Computed values

| compound | space group | system | method | result |
|---|---|---|---|---|
| cubic Ti₃Sn | Pm3̄n | - | r2SCAN | lowest zone-center optical phonon frequency (negative if imaginary) 94.10 cm-1 |
| hexagonal ZrS₂ (zirconium disulfide) | P6₃mc | - | LDA | lowest zone-center optical phonon frequency (negative if imaginary) 22.48 cm-1 |
| hexagonal SnCo₃Ge₂ | P6/mmm | - | LDA | lowest zone-center optical phonon frequency (negative if imaginary) 97.50 cm-1 |
| Zr2Si3C5 | Imm2 | - | PET-OMat-S (machine-learned potential) | lowest zone-center optical phonon frequency (negative if imaginary) 122.6 cm-1 |
| tetragonal ordered Ba₀.₂₅Sr₀.₇₅SnO₃ | P4/mmm | - | r2SCAN | lowest zone-center optical phonon frequency (negative if imaginary) 62.29 cm-1; orientationally averaged electronic relative permittivity ε_r,∞ 3.983; polarization-averaged long-wavelength refractive index 1.996; birefringence (n_e − n_o) -0.002 |
| orthorhombic LaBrI₂ | Cmcm | (010)-plane biaxial strain: -1.5% | r²SCAN+D3(BJ) | lowest zone-center optical phonon frequency (negative if imaginary) 48.70 cm-1 |
| Ba2MgS3 | P-3m1 | - | r2SCAN | lowest zone-center optical phonon frequency (negative if imaginary) 66.15 cm-1 |
| triclinic Cs₂ScInI₄Br₂ | P1̄ | - | SevenNet-l3i5 (machine-learned potential) | lowest zone-center optical phonon frequency (negative if imaginary) 11.60 cm-1 |
| rhombohedral GaSbAs₂ | R3̄m | cell parameters taken from GaAlAs₂ | r2SCAN | lowest zone-center optical phonon frequency (negative if imaginary) 129.5 cm-1; phonon contribution to the basal-plane electrical resistivity at room temperature 6.298 μΩ·cm; ρ_c (phonon-limited, 300 K) 5.808 μΩ·cm; electron-phonon coupling parameter 0.413; 300 K electron mean free path 15.02 nm |
| tetragonal MgSc₂Ru | P4/mmm | cell parameters taken from MgSc₂Zr | r2SCAN | lowest zone-center optical phonon frequency (negative if imaginary) 98.75 cm-1 |
| BeAu2I3Br | Cm | - | SevenNet-l3i5 (machine-learned potential) | lowest zone-center optical phonon frequency (negative if imaginary) 23.01 cm-1 |
| hexagonal YAlCO | P6₃mc | - | PBEsol | lowest zone-center optical phonon frequency (negative if imaginary) 101.8 cm-1; orientationally averaged electronic relative permittivity ε_r,∞ 7.533; polarization-averaged long-wavelength refractive index 2.745; birefringence (n_e − n_o) -0.383 |